Simulation summary

tetragonal TaTi4C4 (I4/m), interstitial hydrogen
functional: r²SCAN
change in total magnetization of the cell upon insertion of one H atom: 0.00 μB